BaScRhO6 [P-31c]
functional: r2SCAN
magnetic moment: 0.2 μ_B/atom